First-principles data

Rb3Ga5Al4 [I-4m2]
functional: r²SCAN
net magnetic moment: 0.00 μB/formula unit

SrFeCO2 [P4/mmm]
functional: r²SCAN
remark: another spin order may be lower
net magnetic moment: 1.82 μB/formula unit

Mg2Ru2BeB [F222]
functional: r²SCAN
net magnetic moment: 0.00 μB/formula unit

LiNiO2 [Fddd]
functional: GGA-PBEsol
net magnetic moment: 0.00 μB/formula unit

Sn3Sb2Te3 [P4/mmm]
functional: GGA-PBE
net magnetic moment: 0.00 μB/formula unit

Lu2RuZn [Amm2]
functional: r²SCAN
net magnetic moment: 0.00 μB/formula unit

GeRuO3 [C2/c]
functional: r²SCAN
net magnetic moment: 0.00 μB/formula unit

SrCuIn5 [I-4m2]
functional: r²SCAN
net magnetic moment: 0.00 μB/formula unit

NaMnSe2 [I-4m2]
functional: GGA-PBEsol
remark: another spin order may be lower
net magnetic moment: 4.0 μB/formula unit

K3NaBi2 [P-3m1]
functional: optB86b-vdW
net magnetic moment: 0.00 μB/formula unit

Nd6Zn5 [Immm]
functional: r2SCAN+rVV10
remark: 4f moments left out
net magnetic moment: 0.00 μB/formula unit

NbV2C [P6_3/mmc]
functional: r²SCAN
net magnetic moment: 0.00 μB/formula unit

Mo3Fe3Al2C2 [P-4m2]
functional: LAK
remark: another spin order may be lower
net magnetic moment: 7.78 μB/formula unit

Zr2Ir3Pt3 [P4mm]
functional: r²SCAN
net magnetic moment: 0.00 μB/formula unit

Cr3Ir [Pm-3n]
functional: optB88-vdW
remark: in its own antiferromagnetic order
net magnetic moment: 0.00 μB/formula unit

K2ZnTe2 [Imm2]
functional: r²SCAN
net magnetic moment: 0.00 μB/formula unit